DFT results

r2SCAN run on Y12Co5Al in Immm finished: energy above hull = 0.0 meV/atom, cohesive energy = 4.39 eV/atom, states at Fermi level = 0.66 per eV per atom, unenhanced Sommerfeld coefficient = 28.1 mJ/(mol K²), density = 5.19 g/cm³
r2SCAN run on MgCuAgAl in F-43m finished: energy above hull = 84 meV/atom, cohesive energy = 3.16 eV/atom, states at Fermi level = 0.20 per eV per atom, unenhanced Sommerfeld coefficient = 1.88 mJ/(mol K²), density = 6.01 g/cm³
r2SCAN run on Sr2In12Ga in P4/nbm finished: energy above hull = 10 meV/atom, cohesive energy = 2.62 eV/atom, states at Fermi level = 0.24 per eV per atom, unenhanced Sommerfeld coefficient = 8.5 mJ/(mol K²), density = 6.41 g/cm³
r2SCAN+rVV10 run on Sr2ZnAs2 in Cmc21 finished: isochoric heat capacity (50 K) = 49.0 J/(mol K), isochoric heat capacity (100 K) = 93.0 J/(mol K), isochoric heat capacity (200 K) = 115.5 J/(mol K), isochoric heat capacity (298 K) = 120.5 J/(mol K), isochoric heat capacity (600 K) = 123.5 J/(mol K), isochoric heat capacity (1000 K) = 124.5 J/(mol K)
r2SCAN run on L21 Co2NbSn finished: vibrational entropy (50 K) = 8.0 J/(mol K), vibrational entropy (100 K) = 36.8 J/(mol K), vibrational entropy (200 K) = 89.2 J/(mol K), vibrational entropy (298 K) = 125.6 J/(mol K), vibrational entropy (600 K) = 193.2 J/(mol K), vibrational entropy (1000 K) = 243.6 J/(mol K)
r2SCAN run on Nb2CoB2 in P4/mbm finished: energy above hull = 17 meV/atom, cohesive energy = 6.66 eV/atom, states at Fermi level = 0.31 per eV per atom, unenhanced Sommerfeld coefficient = 3.60 mJ/(mol K²), density = 7.81 g/cm³
r2SCAN run on Cu3GeS4 in I-42m finished: energy above hull = 0.0 meV/atom, cohesive energy = 3.85 eV/atom, states at Fermi level = 0.59 per eV per atom, unenhanced Sommerfeld coefficient = 11.12 mJ/(mol K²), density = 4.53 g/cm³
r2SCAN run on BaMg2Pb2 in P4/nmm finished: energy above hull = 0.0 meV/atom, cohesive energy = 2.73 eV/atom, states at Fermi level = 0.24 per eV per atom, unenhanced Sommerfeld coefficient = 2.85 mJ/(mol K²), density = 6.52 g/cm³, formation energy with spin-orbit coupling = -0.531 eV/atom [expt.: density = 6.5 g/cm³ (CaBe2Ge2 type, measured density)]
r2SCAN+rVV10 run on AgSb5 in Cmmm finished: energy above hull = 103 meV/atom, cohesive energy = 2.75 eV/atom, states at Fermi level = 0.37 per eV per atom, unenhanced Sommerfeld coefficient = 5.22 mJ/(mol K²), density = 7.26 g/cm³, formation energy with spin-orbit coupling = 0.105 eV/atom
r2SCAN run on FePd5Al2 in Pbam finished: energy above hull = 46 meV/atom, cohesive energy = 4.65 eV/atom, states at Fermi level = 0.36 per eV per atom, unenhanced Sommerfeld coefficient = 6.80 mJ/(mol K²), density = 9.34 g/cm³
r2SCAN run on SmCo3Ga2 in P6/mmm finished: vibrational entropy (50 K) = 19.2 J/(mol K), vibrational entropy (100 K) = 67.8 J/(mol K), vibrational entropy (200 K) = 149.4 J/(mol K), vibrational entropy (298 K) = 204.0 J/(mol K), vibrational entropy (600 K) = 306.0 J/(mol K), vibrational entropy (1000 K) = 381.6 J/(mol K)
PBEsol+DMFT run on molybdenum tetrabromide (MoBr4) in C2/m finished: electronic heat capacity coefficient γ = 25.055 mJ/(mol K²)
r2SCAN+U run on gillespite-type CaCrSi4O10 finished: isochoric heat capacity (50 K) = 40 J/(mol K), isochoric heat capacity (100 K) = 101 J/(mol K), isochoric heat capacity (200 K) = 197 J/(mol K), isochoric heat capacity (298 K) = 258 J/(mol K), isochoric heat capacity (600 K) = 342 J/(mol K), isochoric heat capacity (1000 K) = 376 J/(mol K)
PBEsol+DMFT run on Fe4Al3Ge in P4/mmm finished: electronic heat capacity coefficient γ = 37.112 mJ/(mol K²)
r2SCAN+rVV10 run on amorphous (In2O3)0.389(SnO2)0.333(ZnO)0.278 (remark: a learned potential made the glass) finished: vibrational entropy at 300 K = 2.63 k_B per atom, zero-point energy = 61.8 meV/atom
r2SCAN+U run on CaLaBiFeO6 in Pc finished: isochoric heat capacity (50 K) = 39 J/(mol K), isochoric heat capacity (100 K) = 102 J/(mol K), isochoric heat capacity (200 K) = 181 J/(mol K), isochoric heat capacity (298 K) = 213 J/(mol K), isochoric heat capacity (600 K) = 239 J/(mol K), isochoric heat capacity (1000 K) = 246 J/(mol K)